Simulation summary

Ca2IrPtZn (Imm2, no. 44) was studied in r2SCAN, where its B0 equals 92 GPa.

Within r2SCAN, TaFeRu2 (Fm-3m) is found to have a ΔHf of -0.31 eV/atom.

A vacancy of B next to interstitial H in cubic BAs (F-43m) was studied in HSE06, where its binding energy of the complex ((V_B-H_i)^{0} formed from V_B^{0} + H_i^{0}, positive = bound) equals 2.61 eV, its binding energy of the complex ((V_B-H_i)^{-} formed from V_B^{-} + H_i^{0}, positive = bound) equals 2.72 eV and its binding energy of the complex ((V_B-H_i)^{2-} formed from V_B^{-} + H_i^{-}, positive = bound) equals 2.61 eV.

Within r2SCAN, the Mn6O12Te(11-20) surface (R-3, no. 148) is found to have a surface IP of 5.57 eV.

Ca3Ni6Zn2 (Im-3m, no. 229) was studied in r2SCAN, where its CIE 1976 lightness equals 81, its CIELAB a* (+ red, − green) equals -2, its b* coordinate in CIELAB colour space equals 1 and its colour coordinate C* (CIELAB) equals 2.

Within r2SCAN, the S2Sc4Si(130) surface (Cmc2_1, no. 36) is found to have an electron work function of 3.42 eV.

CdPb4S4Se (R3m, no. 160) was studied in PBEsol, where its lowest optical phonon frequency at Γ (imaginary shown as negative) equals 34.82 1/cm.

Within r²SCAN + spin-orbit coupling, p-type carriers in Cu2HgSnTe4 (I-42m, no. 121) (remark: The undoped crystal's own electrons and holes change the coefficient by 10 μV/K or more up to 10²⁰ per cm³ at 300 K, up to 10²⁰ at 600 K and up to 10²⁰ at 900 K, and the second set's often at heavier doping and lower temperature too. Those values, of which some even have their sign reversed, hang on the overlap, and on giving electrons and holes the same relaxation time. r2SCAN can close a real gap. HSE06 gives these bands a gap of 0.19 eV) is found to have a Seebeck coefficient at 600 K and a carrier concentration of 1e+18 cm⁻³ of -19 μV/K, a Seebeck coefficient at 600 K and a carrier concentration of 1e+19 cm⁻³ of -13 μV/K, a Seebeck coefficient at 600 K and a carrier concentration of 1e+20 cm⁻³ of 34 μV/K and a Seebeck coefficient at 600 K and a carrier concentration of 1e+21 cm⁻³ of 68 μV/K.